DFT results

Compound  Symmetry  Theory  Result
YScPd2  Fm-3m  HSE06 hybrid DFT  unit-cell volume (16 atoms) 317.3 Å³
SrCuSn3  I4mm  OFR2  unit-cell volume 252.5 Å³; number of formula units Z 2
Tl2CoVCl6  Fm-3m  r²SCAN+U  unit-cell volume 967.2 Å³; number of atoms in the cell 40
BaSrTiSe4  P21/m  MACE-MPA-0 (machine-learned potential)  volume of the unit cell 443.4 Å³; number of atoms in the cell 14
rock-salt NbN  -  r2SCAN meta-GGA  cell volume 85.84 Å³; number of atoms in the cell 8; volume per atom 10.73 Å³
CsSbF6  R-3  PW91  volume of the unit cell (hexagonal axes) 459.1 Å³; number of atoms in the cell 24
RuCoNiAl  F-43m  DFT (PBE)  volume of the conventional unit cell (Z = 4) 197.5 Å³; volume per atom 12.34 Å³
Ba4CuAuSb2  P4/mmm  HSE06 hybrid DFT  volume of the unit cell (8 atoms) 282.1 Å³; volume per atom 35.26 Å³
Ba2Ag4InSn3  P-4m2  r2SCAN meta-GGA  cell volume V 268.3 Å³; number of formula units Z 1; volume per atom 26.83 Å³
In4P3As  R3m  HSE06 hybrid DFT  unit cell volume (hexagonal axes) 632.8 Å³; number of formula units Z 3
MgAuZn2  P4/mmm  HISS  unit cell volume 65.06 Å³; number of formula units Z 1
CaLaRu2Sn2  P4mm  r²SCAN+SOC  cell volume 147.0 Å³; number of formula units Z 1
SrW2O6  C2/m  r2SCAN meta-GGA  volume of the conventional unit cell (18 atoms) 252.2 Å³
RbCuPuCl5  C2/c  r²SCAN+rVV10  volume of the unit cell 942.7 Å³; number of atoms in the cell 32; volume per atom 29.46 Å³
ThSe2  Pnma  DFT (PBE)  unit-cell volume (Z = 4) 309.5 Å³
ZrSn4O10  P-1  r2SCAN meta-GGA  unit cell volume 367.8 Å³; number of atoms in the cell 30
Ti5Ir4In  P4/mmm  r2SCAN meta-GGA  cell volume 158.0 Å³; number of atoms in the cell 10; volume per atom 15.80 Å³
Pd9Ag2Au  P-3m1  PET-OMat-S (machine-learned potential)  unit cell volume 190.5 Å³; number of atoms in the cell 12; volume per atom 15.88 Å³
SrCu2O3  Cmmm  r2SCAN meta-GGA  volume of the unit cell (Z = 2) 159.1 Å³
CdI2-type MgI2  -  PBE0  unit-cell volume 116.5 Å³; number of formula units Z 1
CdIn4Sb4S  R3m  r2SCAN meta-GGA  volume of the conventional unit cell (hexagonal axes) 1002 Å³; number of formula units Z 3
PtNi5Sn2  I4/mmm  SevenNet-l3i5 (machine-learned potential)  volume of the conventional unit cell 219.7 Å³; number of formula units Z 2; volume per atom 13.73 Å³
Ta2VC3  P-3m1  WC  cell volume V (Z = 1) 62.03 Å³
Zr2Se3S3  Pm  PET-OMat-S+D3(BJ) (machine-learned potential)  unit cell volume 174.2 Å³; number of formula units Z 1